Simulation summary

r2SCAN gives BaSrAuO$_{2}$I [C2/m] a unit cell volume of 643.2 Å³ and a number of atoms in the cell of 24.
r2SCAN gives ZrCo$_{2}$Si$_{2}$ [P4/nmm] a cell volume V of 132.9 Å³ and a number of atoms in the cell of 10.
PBE+D3(BJ) gives NbSTe [R3m] a cell volume (hexagonal axes) of 198.0 Å³, a number of formula units Z of 3 and a volume per atom of 22.00 Å³.
r2SCAN gives YGa [Cmcm] a unit-cell volume of 191.1 Å³, a number of formula units Z of 4 and a volume per atom of 23.89 Å³.
r2SCAN+rVV10 gives AgSb$_{7}$Te$_{16}$F$_{48}$ [P1] a volume of the unit cell (Z = 1) of 1284 Å³.
PBEsol gives Mg2ZrTiO6 [C2/m] a cell volume V of 218.3 Å³ and a number of atoms in the cell of 20.
r2SCAN predicts that InGa$_{2}$Sb$_{3}$ [P3m1] has a cell volume V of 371.7 Å³ and a number of formula units Z of 2.
r2SCAN+D3(BJ)-ATM gives Li$_{2}$YScSe$_{2}$S$_{2}$ [P2/m] a conventional cell volume of 161.5 Å³ and a number of atoms in the cell of 8.
r2SCAN predicts that AgAuAl2O4 [P-6m2] has a unit cell volume (Z = 1) of 88.52 Å³.
r2SCAN predicts that thorium oxyfluoride (ThOF$_{2}$) [P6$_{3}$/mmc] has a unit-cell volume (Z = 2) of 104.0 Å³.
r2SCAN gives SiGe [I$\bar{4}$m2] a volume of the unit cell (4 atoms) of 67.65 Å³.
LDA gives arsenolite (arsenic trioxide) [Fd$\bar{3}$m] a volume of the conventional unit cell (Z = 16) of 1173 Å³.
SevenNet-0 (machine-learned potential) gives Mo$_{2}$Ru$_{3}$ [P$\bar{3}$m1] a unit cell volume of 148.4 Å³ and a number of atoms in the cell of 10.
PBE gives Mg14InSb [P-6m2] a unit cell volume of 367.4 Å³ and a number of formula units Z of 1.
r2SCAN predicts that NbRu$_{2}$Cu [Fm$\bar{3}$m] has a unit cell volume (16 atoms) of 226.5 Å³.
MACE-MPA-0 (machine-learned potential) predicts that Ta$_{3}$NbSn$_{2}$O$_{12}$ [P1] has a conventional cell volume of 242.9 Å³ and a number of formula units Z of 1.